First-principles data

orthorhombic Te$_2$Br (space group Pnma, no. 62) | r²SCAN+rVV10 | conduction-band effective mass along b 0.22 m_e | m$_e$* along c 0.89 m_e | effective mass of electrons along the crystallographic a axis 2.3 m_e
tetragonal PbZrO$_4$ (space group I4$_1$/a, no. 88) | r2SCAN | effective mass of conduction electrons within the a–b plane 0.41 m_e | m$_e$* along c 0.52 m_e
triclinic C$_{20}$H$_{20}$N$_4$O$_{18}$Tb$_2$ (space group P$\bar{1}$, no. 2) | r²SCAN+rVV10 | effective mass of electrons at an angle of 7° to the crystallographic b axis 49 m_e
triclinic Li$_6$Fe$_2$O$_7$ (space group P$\bar{1}$, no. 2) | r²SCAN+U | m$_e$* (10° from c*) 1.4 m_e | electron effective mass at 18° from the a axis 6.5 m_e | electron effective mass at 18° from the normal to the ac plane 20 m_e
monoclinic SrMg$_3$(P$_2$O$_7$)$_2$ (space group P2$_1$/c, no. 14) | r2SCAN | electron m* at 12° relative to [101] 0.51 m_e | m$_e$* perpendicular to that axis 0.49 m_e
Li3AgBr4 (space group Pmn21) | r²SCAN+rVV10 | effective mass of electrons along the crystallographic a axis 0.39 m_e | m$_e$* along c 0.40 m_e | conduction-band effective mass along b 0.44 m_e
triclinic FrTlS$_4$ (space group P1, no. 1) | r²SCAN+rVV10 | electron m* at 19° relative to [101] 0.63 m_e | electron effective mass at 10° from the normal to the ac plane 0.79 m_e | electron m* at 6° relative to [10$\bar{1}$] 1.5 m_e
monoclinic C$_{14}$H$_{16}$MnN$_2$O$_6$ (space group P2$_1$/c, no. 14) | r²SCAN+rVV10 | electron effective mass at 3° from the a axis 2.3 m_e | m$_e$* (3° from c*) 17 m_e | conduction-band effective mass along b 18 m_e
monoclinic SrBeUN$_3$ (space group P2$_1$/m, no. 11) | r2SCAN | electron m* at 4° relative to [101] 3.3 m_e | conduction-band effective mass along b 5.4 m_e | electron m* at 6° relative to [10$\bar{1}$] 11 m_e
monoclinic LiAg$_5$Cl$_6$ (space group C2/m, no. 12) | r2SCAN | electron m* at 6° relative to [10$\bar{1}$] 0.33 m_e | m$_e$* perpendicular to that axis 0.32 m_e
monoclinic Sc$_2$Pd$_2$BiSb (space group Pm, no. 6) | r2SCAN | electron m* at 10° relative to [10$\bar{1}$] 0.74 m_e | m$_e$* perpendicular to that axis 0.70 m_e
RbTlS2 (space group I4/mcm) | r²SCAN+rVV10 | effective mass of conduction electrons within the a–b plane 0.55 m_e | m$_e$* along c 0.26 m_e
trigonal FrMo$_3$O$_8$ (space group P$\bar{3}$m1, no. 164) | r²SCAN+U | effective mass of conduction electrons within the a–b plane 1.8 m_e | m$_e$* along c 22 m_e
TlYBeF6 (space group P21/m) | r2SCAN | conduction-band effective mass along b 0.69 m_e | m$_e$* (7° from c*) 1.0 m_e | electron effective mass at 7° from the a axis 1.6 m_e
monoclinic C$_6$H$_5$Ag$_2$BrO$_5$S (space group P2$_1$/c, no. 14) | r²SCAN+rVV10 | conduction-band effective mass along b 5.8 m_e | m$_e$* (3° from c*) 8.8 m_e | electron effective mass at 3° from the a axis 21 m_e
C6H8CdClO3P (space group C2/c) | r²SCAN+rVV10 | conduction-band effective mass along b 1.5 m_e | electron mass 17° off the c-axis 1.8 m_e | CB effective mass m$_e$* at 17° from the a* direction 3.9 m_e